Q: What does r2SCAN+rVV10 give for BaO (P63/m)?
A: The electron density of states mass is 0.59 m_e, the effective density of conduction states at 300 K is 1.1e+19 per cm³, the distance to the next conduction band is 1.25 eV, the hole mass is 2.1 m_e, the hole density of states mass is 3.4 m_e and the effective density of valence states at 300 K is 1.6e+20 per cm³.

Task: estimate the r2SCAN+rVV10 result for Cs2Tl2TeSe2 (No. 12).
Answer: electron density of states mass 1.1 m_e, effective density of conduction states at 300 K 3e+19 per cm³, distance to the next conduction band 1.63 eV, hole mass 0.97 m_e, hole density of states mass 3.1 m_e and effective density of valence states at 300 K 1.4e+20 per cm³

Task: estimate the DFT (r2SCAN) result for K2PbP4O12 (No. 82).
Answer: electron density of states mass 7.5 m_e, effective density of conduction states at 300 K 5.2e+20 per cm³, distance to the next conduction band 0.18 eV, hole mass 1.9 m_e, hole density of states mass 1.8 m_e and effective density of valence states at 300 K 5.9e+19 per cm³

Task: estimate the r2SCAN+rVV10 result for Sr5SiSb2 (No. 62).
Answer: electron density of states mass 0.92 m_e, effective density of conduction states at 300 K 2.2e+19 per cm³, distance to the next conduction band 0.03 eV, hole mass 1.5 m_e, hole density of states mass 2.3 m_e and effective density of valence states at 300 K 8.8e+19 per cm³

Task: estimate the r2SCAN+rVV10 result for Li2Ba2USe5 (No. 12).
Answer: electron density of states mass 7.9 m_e, effective density of conduction states at 300 K 5.6e+20 per cm³, distance to the next conduction band of its spin 0.20 eV, hole mass 1.6 m_e, hole density of states mass 2.3 m_e and effective density of valence states at 300 K 8.8e+19 per cm³

Q: What does r2SCAN+U give for Ac2FeNpO8 (No. 2)?
A: The electron density of states mass is 21 m_e, the effective density of conduction states at 300 K is 2.5e+21 per cm³, the distance to the next conduction band of its spin is 0.51 eV, the distance to the conduction bottom of the other spin is 0.00 eV, the hole mass is 6.8 m_e and the hole density of states mass is 5.9 m_e.

Task: estimate the r2SCAN+U result for Ca2Mo3O8 (No. 2).
Answer: electron density of states mass 14 m_e, effective density of conduction states at 300 K 1.4e+21 per cm³, distance to the next conduction band of its spin 0.20 eV, distance to the conduction bottom of the other spin 0.05 eV, hole mass 2.8 m_e and hole density of states mass 4.5 m_e

Task: estimate the r2SCAN+rVV10 result for CaLaAgTeSe2 (No. 63).
Answer: electron density of states mass 1.4 m_e, effective density of conduction states at 300 K 4.1e+19 per cm³, distance to the next conduction band 0.10 eV, hole mass 0.64 m_e, hole density of states mass 1.3 m_e and effective density of valence states at 300 K 3.6e+19 per cm³

Q: What does DFT (r2SCAN) give for Ba3Sr2CaO6 (No. 12)?
A: The electron density of states mass is 1.3 m_e, the effective density of conduction states at 300 K is 3.5e+19 per cm³, the distance to the next conduction band is 0.81 eV, the hole mass is 2.1 m_e, the hole density of states mass is 6.8 m_e and the effective density of valence states at 300 K is 4.5e+20 per cm³.

Q: What does DFT (r2SCAN) give for LiGdO2 (Pnma)?
A: The electron density of states mass is 2.7 m_e, the effective density of conduction states at 300 K is 1.1e+20 per cm³, the distance to the next conduction band of its spin is 0.00 eV, the hole mass is 4.8 m_e, the hole density of states mass is 9.4 m_e and the effective density of valence states at 300 K is 7.3e+20 per cm³.

Task: estimate the DFT (r2SCAN) result for SnN2 (No. 205).
Answer: electron density of states mass 2.7 m_e, effective density of conduction states at 300 K 1.1e+20 per cm³, distance to the next conduction band 1.67 eV, hole mass 0.61 m_e, hole density of states mass 1.6 m_e and effective density of valence states at 300 K 5.1e+19 per cm³

Task: estimate the DFT (r2SCAN) result for Ba2EuB6O12 (No. 148).
Answer: electron density of states mass 0.36 m_e, effective density of conduction states at 300 K 5.5e+18 per cm³, distance to the next conduction band of its spin 1.41 eV, distance to the conduction bottom of the other spin 0.09 eV, hole density of states mass 32 m_e and effective density of valence states at 300 K 4.5e+21 per cm³

Q: What does DFT (r2SCAN) give for CaCu2F6 (No. 12)?
A: The electron density of states mass is 24 m_e, the effective density of conduction states at 300 K is 2.9e+21 per cm³, the distance to the next conduction band of its spin is 0.00 eV, the hole mass is 28 m_e, the hole density of states mass is 22 m_e and the effective density of valence states at 300 K is 2.5e+21 per cm³.

Q: What does r2SCAN+rVV10 give for RbSrNbS4 (No. 11)?
A: The electron density of states mass is 1.7 m_e, the effective density of conduction states at 300 K is 5.4e+19 per cm³, the distance to the next conduction band is 0.26 eV, the hole mass is 1.5 m_e, the hole density of states mass is 3.9 m_e and the effective density of valence states at 300 K is 1.9e+20 per cm³.

Q: What does DFT (r2SCAN) give for Ac2MgZrO6 (No. 14)?
A: The electron density of states mass is 3.1 m_e, the effective density of conduction states at 300 K is 1.4e+20 per cm³, the distance to the next conduction band is 0.06 eV, the hole mass is 3.7 m_e, the hole density of states mass is 7.5 m_e and the effective density of valence states at 300 K is 5.2e+20 per cm³.

Task: estimate the r2SCAN+U result for Li3Cr3GeO8 (No. 166).
Answer: electron density of states mass 6.1 m_e, effective density of conduction states at 300 K 3.8e+20 per cm³, distance to the next conduction band of its spin 0.02 eV, hole mass 5.4 m_e, hole density of states mass 7.1 m_e and effective density of valence states at 300 K 4.7e+20 per cm³

Task: estimate the DFT (r2SCAN) result for NaAcNbN3 (No. 15).
Answer: electron density of states mass 0.61 m_e, effective density of conduction states at 300 K 1.2e+19 per cm³, distance to the next conduction band 0.97 eV, hole mass 1.1 m_e, hole density of states mass 1.4 m_e and effective density of valence states at 300 K 4.3e+19 per cm³

Task: estimate the r2SCAN+rVV10 result for C13H16O4S2 (P21).
Answer: electron density of states mass 14 m_e, effective density of conduction states at 300 K 1.3e+21 per cm³, distance to the next conduction band 0.00 eV, hole mass 11 m_e, hole density of states mass 15 m_e and effective density of valence states at 300 K 1.4e+21 per cm³

Q: What does DFT (r2SCAN) give for Rb2GaF5 (No. 123)?
A: The electron density of states mass is 0.57 m_e, the effective density of conduction states at 300 K is 1.1e+19 per cm³, the distance to the next conduction band is 2.45 eV, the hole mass is 18 m_e, the hole density of states mass is 16 m_e and the effective density of valence states at 300 K is 1.6e+21 per cm³.

Q: What does r2SCAN+rVV10 give for Ag2MoO2F4 (No. 12)?
A: The electron density of states mass is 7.1 m_e, the effective density of conduction states at 300 K is 4.8e+20 per cm³, the distance to the next conduction band is 1.30 eV, the hole mass is 1.5 m_e, the hole density of states mass is 5.1 m_e and the effective density of valence states at 300 K is 2.9e+20 per cm³.

Task: estimate the r2SCAN+rVV10 result for Sr2MgBi2 (No. 36).
Answer: electron density of states mass 0.31 m_e, effective density of conduction states at 300 K 4.3e+18 per cm³, distance to the next conduction band 0.46 eV, hole mass 0.55 m_e, hole density of states mass 0.83 m_e and effective density of valence states at 300 K 1.9e+19 per cm³

Task: estimate the r2SCAN+rVV10 result for LiPtH2F8 (P-1).
Answer: electron density of states mass 10 m_e, effective density of conduction states at 300 K 8.2e+20 per cm³, distance to the next conduction band of its spin 2.83 eV, distance to the conduction bottom of the other spin 2.62 eV, hole mass 24 m_e and hole density of states mass 20 m_e

Task: estimate the DFT (r2SCAN) result for chiolite (Na5Al3F14).
Answer: electron density of states mass 0.57 m_e, effective density of conduction states at 300 K 1.1e+19 per cm³, distance to the next conduction band 1.49 eV, hole mass 11 m_e, hole density of states mass 17 m_e and effective density of valence states at 300 K 1.7e+21 per cm³

Task: estimate the r2SCAN+rVV10 result for ZnInGaSe4 (No. 82).
Answer: electron density of states mass 0.15 m_e, effective density of conduction states at 300 K 1.5e+18 per cm³, distance to the next conduction band 1.16 eV, hole mass 0.67 m_e, hole density of states mass 1.8 m_e and effective density of valence states at 300 K 6.2e+19 per cm³